DFT results

| formula | symmetry | functional | result |
|---|---|---|---|
| RbBaBi | P63/mmc | HSEsol | cell volume 244.4 Å³; number of atoms in the cell 6; volume per atom 40.73 Å³ |
| ZnSiN2 | I-42d | LDA | unit cell volume (Z = 4) 159.8 Å³ |
| half-Heusler ScNiBi | - | PET-OMat-S (machine-learned potential) | cell volume 244.1 Å³; number of atoms in the cell 12 |
| GaAlSe2 | P-6m2 | LDA | volume of the conventional unit cell 189.3 Å³; number of formula units Z 2; volume per atom 23.66 Å³ |
| SrPdPt2Ga4 | R-3m | r2SCAN | unit cell volume (hexagonal axes, 24 atoms) 446.6 Å³ |
| CrCl2 | Pnnm | r2SCAN+rVV10 | unit-cell volume (Z = 2) 132.8 Å³ |
| S2N2 | P21/c | rev-vdW-DF2 | volume of the unit cell 129.9 Å³; number of formula units Z 2; volume per atom 16.24 Å³ |
| Li6Zn3P4S16 | P1 | r2SCAN | cell volume V (29 atoms) 606.4 Å³ |
| Mo2O3(PO4)2 | Fmm2 | r2SCAN+U | unit-cell volume 1644 Å³; number of atoms in the cell 120; volume per atom 13.70 Å³ |
| Ba2Ca3Ag2 | C2/m | r2SCAN | unit cell volume 543.8 Å³; number of atoms in the cell 14 |
| LaNi3Al5 | P4mm | PBE | conventional cell volume 144.4 Å³; number of atoms in the cell 9 |
| InAlBSb3 | Cm | HSE06 | volume of the unit cell 326.5 Å³; number of atoms in the cell 12 |